Simulation summary

With GGA-PBE, we obtain for lithium bismuth titanium oxide (LiBiTi2O6) (Pmm2, no. 25) a volume of the unit cell (Z = 1) of 137.6 Å³.
Calculations on TlZnSbCl6 (P312) with r²SCAN+rVV10 yield a unit cell volume of 261.6 Å³ and a number of formula units Z of 1.